## hafnium pyroarsenate (HfAs2O7) (P2_1/c), Co_{Hf}
r²SCAN with HSE06 band edges results
remark: further charges may be stable
ZPL energy for electron capture by the 0 charge state: 4.05 eV
E_rel (e⁻ capture at q = 0): 0.74 eV
⟨ħω⟩ (e⁻ capture, initial q = 0): 90 meV
lower bound on the HR factor for electron capture at charge 0: 8.2
classical electron capture barrier ΔE_b (initial charge 0): 3.73 eV
photoluminescence peak energy for radiative recombination of a conduction-band electron with the defect in charge state 0: 3.31 eV

## MgGeO3 (Pbca), Mg on Ge's site, site 8c at 0.19 0.03 0.84
r²SCAN with HSE06 band edges results
zero-phonon transition energy for hole capture by the q = -2 defect: 2.84 eV

## CdBe2Se3 (Fdd2), interstitial Be
r²SCAN with HSE06 band edges results
zero-phonon transition energy for hole capture by the q = +1 defect: 2.39 eV
d_FC (hole capture, initial charge state +1): 0.98 eV
average vibrational quantum for hole capture by a center of charge +1: 30 meV
Huang–Rhys factor (lower bound) for hole capture in the +1 charge state: 32.8
classical energy barrier for hole capture by multiphonon emission at charge +1: 0.51 eV
emission peak energy for radiative hole capture in charge state +1: 1.42 eV

## Cs3ZnH5 (I4/mcm), V_{Zn}
r²SCAN with HSE06 band edges results
remark: further charges may be stable
ZPL energy for electron capture by the +2 charge state: 2.00 eV
E_rel (e⁻ capture at q = +2): 0.93 eV
photoluminescence peak energy for radiative recombination of a conduction-band electron with the defect in charge state +2: 1.07 eV
photoluminescence linewidth at room temperature for recombination of a conduction-band electron with the defect in charge state +2: 0.58 eV

## ordered Ba0.5Sr0.5O (R-3m), V_{O}
r²SCAN with HSE06 band edges results
remark: further charges may be stable
zero-phonon transition energy for hole capture by the q = +1 defect: 2.60 eV
d_FC (hole capture, initial charge state +1): 0.68 eV
average vibrational quantum for hole capture by a center of charge +1: 40 meV
Huang–Rhys factor (lower bound) for hole capture in the +1 charge state: 17.2
classical energy barrier for hole capture by multiphonon emission at charge +1: 1.34 eV
emission peak energy for radiative hole capture in charge state +1: 1.92 eV

## P-copper(I) tetrathiomolybdate, vanadium dopant on a copper site
r²SCAN+rVV10 with HSE06 band edges results
remark: further charges may be stable
ZPL energy for electron capture by the +1 charge state: 1.35 eV
E_rel (e⁻ capture at q = +1): 0.03 eV
photoluminescence peak energy for radiative recombination of a conduction-band electron with the defect in charge state +1: 1.32 eV
photoluminescence linewidth at room temperature for recombination of a conduction-band electron with the defect in charge state +1: 0.09 eV

## Si2(CN2)N2 (Aea2), Ti_{C}
DD-RSH-CAM results
ZPL energy for electron capture by the +1 charge state: 4.88 eV
E_rel (e⁻ capture at q = +1): 1.26 eV
⟨ħω⟩ (e⁻ capture, initial q = +1): 72 meV
classical electron capture barrier ΔE_b (initial charge +1): 2.62 eV
photoluminescence peak energy for radiative recombination of a conduction-band electron with the defect in charge state +1: 3.63 eV
photoluminescence linewidth at room temperature for recombination of a conduction-band electron with the defect in charge state +1: 0.75 eV

## ordered Hf0.25Zr0.75O2 (I-42m), Nb_{Zr}, Wyckoff 4d, x = 0, y = 0.5, z = 0.25
DD-RSH-CAM results
zero-phonon transition energy for hole capture by the q = 0 defect: 4.36 eV
d_FC (hole capture, initial charge state 0): 1.19 eV
average vibrational quantum for hole capture by a center of charge 0: 72 meV
Huang–Rhys factor (lower bound) for hole capture in the 0 charge state: 16.5
classical energy barrier for hole capture by multiphonon emission at charge 0: 2.10 eV
emission peak energy for radiative hole capture in charge state 0: 3.17 eV

## RbH2I3O9 (P1), Cl on O's site, site 1a at 0.0 0.58 0.06
r²SCAN with HSE06 band edges results
zero-phonon transition energy for hole capture by the q = 0 defect: 2.55 eV
d_FC (hole capture, initial charge state 0): 1.42 eV
average vibrational quantum for hole capture by a center of charge 0: 43 meV
Huang–Rhys factor (lower bound) for hole capture in the 0 charge state: 32.9
classical energy barrier for hole capture by multiphonon emission at charge 0: 0.22 eV
emission peak energy for radiative hole capture in charge state 0: 1.13 eV

## KBOF2 (P2_1/c), Pr_{K}, Wyckoff position 4e at (0.35, 0.72, 0.85)
r²SCAN with HSE06 band edges results
remark: further charges may be stable
zero-phonon transition energy for hole capture by the q = +1 defect: 5.37 eV
d_FC (hole capture, initial charge state +1): 1.36 eV
average vibrational quantum for hole capture by a center of charge +1: 72 meV
Huang–Rhys factor (lower bound) for hole capture in the +1 charge state: 19.0
classical energy barrier for hole capture by multiphonon emission at charge +1: 2.94 eV
emission peak energy for radiative hole capture in charge state +1: 4.01 eV

## 2H-molybdenum disulphide (P6_3/mmc), Pd_{Mo}
r²SCAN+rVV10 with HSE06 band edges results
ZPL energy for electron capture by the 0 charge state: 0.80 eV
E_rel (e⁻ capture at q = 0): 0.12 eV
⟨ħω⟩ (e⁻ capture, initial q = 0): 26 meV
lower bound on the HR factor for electron capture at charge 0: 4.5
classical electron capture barrier ΔE_b (initial charge 0): 0.98 eV
photoluminescence peak energy for radiative recombination of a conduction-band electron with the defect in charge state 0: 0.68 eV

## SrSc2F8 (C2/m), V_{Sc}
r²SCAN with HSE06 band edges results
remark: further charges may be stable
ZPL energy for electron capture by the -2 charge state: 4.72 eV
E_rel (e⁻ capture at q = -2): 2.39 eV
⟨ħω⟩ (e⁻ capture, initial q = -2): 42 meV
lower bound on the HR factor for electron capture at charge -2: 56.9
classical electron capture barrier ΔE_b (initial charge -2): 0.57 eV
photoluminescence peak energy for radiative recombination of a conduction-band electron with the defect in charge state -2: 2.33 eV

## beta-silicon nitride, P_{i}
r²SCAN with HSE06 band edges results
zero-phonon transition energy for hole capture by the q = -1 defect: 3.21 eV
d_FC (hole capture, initial charge state -1): 0.92 eV
average vibrational quantum for hole capture by a center of charge -1: 68 meV
Huang–Rhys factor (lower bound) for hole capture in the -1 charge state: 13.4
classical energy barrier for hole capture by multiphonon emission at charge -1: 1.43 eV
emission peak energy for radiative hole capture in charge state -1: 2.29 eV

## normal spinel Mg2TiO4 (Fd-3m), Cl on O's site
r²SCAN with HSE06 band edges results
remark: further charges may be stable
zero-phonon transition energy for hole capture by the q = 0 defect: 4.11 eV
d_FC (hole capture, initial charge state 0): 0.95 eV
average vibrational quantum for hole capture by a center of charge 0: 76 meV
Huang–Rhys factor (lower bound) for hole capture in the 0 charge state: 12.4
classical energy barrier for hole capture by multiphonon emission at charge 0: 2.62 eV
emission peak energy for radiative hole capture in charge state 0: 3.16 eV

## ordered Hf0.5Zr0.5O2 (Cmmm), Ge_{Zr}
hybrid DFT (HSE06) results
ZPL energy for electron capture by the +1 charge state: 4.81 eV
E_rel (e⁻ capture at q = +1): 1.52 eV
⟨ħω⟩ (e⁻ capture, initial q = +1): 50 meV
lower bound on the HR factor for electron capture at charge +1: 30.3
classical electron capture barrier ΔE_b (initial charge +1): 1.77 eV
photoluminescence peak energy for radiative recombination of a conduction-band electron with the defect in charge state +1: 3.29 eV

## Sr2RhTaO6 (I4/m), H_{i}
r²SCAN with HSE06 band edges results
zero-phonon transition energy for hole capture by the q = 0 defect: 2.45 eV
d_FC (hole capture, initial charge state 0): 0.85 eV
average vibrational quantum for hole capture by a center of charge 0: 72 meV
Huang–Rhys factor (lower bound) for hole capture in the 0 charge state: 11.8
classical energy barrier for hole capture by multiphonon emission at charge 0: 0.75 eV
emission peak energy for radiative hole capture in charge state 0: 1.59 eV